Calculated properties

## K3La2PaSe6 in No. 12
DFT-HSE06 results
calculated E_gap: 0.00 eV

## Ta3VMn2 in No. 123
DFT-r2SCAN results
worst-axis ρ0λ: 18.3 ×10⁻¹⁶ Ω m²

## P21/m Ta2Se3(10-1) on Pm-3n V3Sn(110)
r2SCAN+rVV10 results
work of separation: 2.72 J/m2
minimum interfacial distance: 2.36 Å
contact potential difference: 0.75 eV

## Ba2Pd7ZnP3 in No. 119
DFT-r2SCAN results
Ba-5d N(EF) per eV per Ba atom: 0.33
Pd-4d N(EF) per eV per Pd atom: 0.38
Zn-3d N(EF) per eV per Zn atom: 0.006
P-3p N(EF) per eV per P atom: 0.68

## Ba2HfTaS6 in R-3m
DFT-HSE06 results
calculated minimum direct energy gap: 0.50 eV
calculated Eg^SOC: 0.14 eV
calculated smallest same-k valence-to-conduction gap with SOC: 0.50 eV

## CsMgPO4 in No. 62
DFT-r2SCAN results
remark: has imaginary modes; without LO-TO splitting
highest phonon wavenumber at q = 0 (without LO–TO splitting): 1161 cm⁻¹

## monolayer TiS3 on Co(0001)
r2SCAN+rVV10 results
remark: the sheet didn't stay whole
work of adhesion W_adh for rigid separation: 2.413 J/m2
interfacial spacing: 1.974 Å
work function Φ of the contact: 5.057 eV
shift of the vacuum level caused by the 2D overlayer: -0.083 eV

## Ba2CrNpO6 in No. 225
r2SCAN+U results
ΔHf: -3.10 eV/atom

## Bi4SeSTe4 in No. 6
r2SCAN+D3(BJ) results
ΔHf: -0.30 eV/atom

## Rb2TbScTe4 in No. 10, Rb-on-Tb antisite defect (RbTb), defect formation energy minimized over growth conditions
r2SCAN+rVV10 with HSE06 band edges results
remark: further charges may be stable
E_form (EF at midgap): 1.18 eV

## AgIn5Se8 in No. 111, In-site Mg (MgIn), Wyckoff position 1b at (0.5, 0.5, 0.5)
r2SCAN+rVV10 with HSE06 band edges results
(0/1-) thermodynamic transition level above the valence band edge: 0.18 eV
(0/1-) thermodynamic transition level below the conduction band edge: 1.00 eV

## CuGeSe3 in C2/m
r2SCAN+rVV10 results
shortest Ge–Se distance: 2.37 Å
shortest Cu–Se distance: 2.41 Å

## a-Al2O3 covered by BeTa
DFT-r2SCAN results
remark: a learned potential made the glass; this method failed a lab check: effective work function on HfO₂
EWF: 3.86 eV

## AmCm3V4O16 in No. 21
DFT-r2SCAN results
depth of the other spin channel's band edge below the valence band maximum: 1.31 eV
absolute difference between majority- and minority-spin CBM energies: 0.71 eV

## VPdPt2 in No. 123
DFT-r2SCAN results
absolute local spin moment on V including SOC: 1.63 μB
absolute local spin moment on Pt including SOC: 0.15 μB
spin contribution to the total magnetic moment with SOC: 1.35 μB per formula unit

## melt-quenched amorphous Si0.89Al0.11O1.08N0.58
r2SCAN+rVV10 results
remark: a learned potential made the glass; this method failed its lab check; its conductivities tend to be low
100 K thermal conductivity by the Allen-Feldman (AF) method: 0.436 W m⁻¹ K⁻¹
150 K thermal conductivity by the Allen-Feldman (AF) method: 0.662 W m⁻¹ K⁻¹
200 K thermal conductivity by the Allen-Feldman (AF) method: 0.830 W m⁻¹ K⁻¹
250 K thermal conductivity by the Allen-Feldman (AF) method: 0.956 W m⁻¹ K⁻¹
400 K thermal conductivity by the Allen-Feldman (AF) method: 1.18 W m⁻¹ K⁻¹
500 K thermal conductivity by the Allen-Feldman (AF) method: 1.26 W m⁻¹ K⁻¹

## LaCo4Ge4 in No. 87
DFT-r2SCAN results
plasma frequency: 2.22 eV
root mean square (RMS) electron velocity on the Fermi surface: 2.23 ×10⁵ m/s
figure of merit ρ0λ: 24.7 ×10⁻¹⁶ Ω m²
smallest principal plasma frequency: 2.05 eV
max. plasma freq.: 2.54 eV
ρλ along the most favorable axis: 18.5 ×10⁻¹⁶ Ω m²

## V2SiO7 in Pa-3
DFT-r2SCAN results
V 3d electron count per atom (filled states): 2.9
occupied V 3d band center relative to the valence band maximum: -3.63 eV
Si 3p electron count per atom (filled states): 0.7
occupied Si 3p band center relative to the valence band maximum: -5.40 eV
O 2p electron count per atom (filled states): 4.8
occupied O 2p band center relative to the valence band maximum: -2.69 eV

## Mg2PbSiPAs3 in No. 1
PET-OMAD-S (machine-learned potential) results
volume: 25.4 Å³/atom

## Y4Co in No. 43
DFT-r2SCAN results
site-resolved magnetic moment (Co): -0.13 μB

## Hf3N2 in No. 160
DFT-r2SCAN results
average Bader charge of Hf: 1.34 e
average Bader charge of N: -1.94 e

## CuAl(SO4)2 in No. 12, electrons in the conduction band
r2SCAN + spin-orbit coupling results
(PF/τ)_max (300 K): 3.4 ×10¹⁰ W/(m K² s)
(PF/τ)_max (600 K): 9.1 ×10¹⁰ W/(m K² s)
(PF/τ)_max (900 K): 16 ×10¹⁰ W/(m K² s)

## ScGe2 in Cmcm, +1% biaxial strain in the (001) plane
HSE12s results
volume: 18.6 Å³/atom

## PrLuO3 in No. 62
DFT-r2SCAN results
Pugh ratio (K/G): 2.08
longitudinal wave velocity: 5.56 km/s
transverse wave speed cT: 3.01 km/s
mean acoustic wave velocity: 3.36 km/s
Debye temperature θD: 411 K
κph,min: 1.1 W m⁻¹ K⁻¹